We ran DFT (PBEsol) on Al4P2BiSb (space group Pmm2) and found that its volume of the unit cell is 200.3 Å³ and its number of formula units Z is 1.
We ran DFT (PBEsol) on SrIn5 (space group P6/mmm) and found that its volume of the unit cell (Z = 1) is 160.1 Å³ and its volume per atom is 26.68 Å³.